AgGaSnSe4 [I-4], at 300 K; r2SCAN+rVV10; frequency below which phonons contribute 50% of κL: 24 1/cm; frequency below which phonons contribute 90% of κL: 54 1/cm
TiFeIrAl [No. 216], temperature: 300 K; r2SCAN meta-GGA; frequency below which phonons contribute 50% of κL: 88 1/cm; frequency below which phonons contribute 90% of κL: 257 1/cm
Cu2GeS3 [Cmc21], at 300 K; r2SCAN meta-GGA; frequency below which phonons contribute 50% of κL: 39 1/cm; frequency below which phonons contribute 90% of κL: 68 1/cm
CaVO₂ [No. 166], temperature: 600 K; r2SCAN+U; frequency below which phonons contribute 50% of κL: 137 1/cm; frequency below which phonons contribute 90% of κL: 274 1/cm
ordered BaTe₀.₅S₀.₅ [No. 194], temperature: 600 K; r2SCAN+rVV10; frequency below which phonons contribute 50% of κL: 43 1/cm; frequency below which phonons contribute 90% of κL: 85 1/cm
Ag2GaAlTe4 [I-4], at 300 K; r2SCAN+rVV10; frequency below which phonons contribute 50% of κL: 20 1/cm; frequency below which phonons contribute 90% of κL: 71 1/cm
LiFeCr₄O₈ [No. 216], temperature: 300 K; r2SCAN+U; frequency below which phonons contribute 50% of κL: 85 1/cm; frequency below which phonons contribute 90% of κL: 197 1/cm
CuFeAlO4 [P21], at 600 K; r2SCAN+U; frequency below which phonons contribute 50% of κL: 67 1/cm; frequency below which phonons contribute 90% of κL: 138 1/cm
Cu₂Al₂Se₃S [No. 5], temperature: 600 K; r2SCAN meta-GGA; frequency below which phonons contribute 50% of κL: 32 1/cm; frequency below which phonons contribute 90% of κL: 60 1/cm
Ca4PdO6 [R-3c], at 600 K; r2SCAN meta-GGA; frequency below which phonons contribute 50% of κL: 85 1/cm; frequency below which phonons contribute 90% of κL: 299 1/cm
Bi₂CuPtO₆ [No. 14], temperature: 600 K; r2SCAN meta-GGA; frequency below which phonons contribute 50% of κL: 42 1/cm; frequency below which phonons contribute 90% of κL: 140 1/cm
spinel Sn3N4 [Fd-3m], at 300 K; r2SCAN meta-GGA; frequency below which phonons contribute 50% of κL: 67 1/cm; frequency below which phonons contribute 90% of κL: 161 1/cm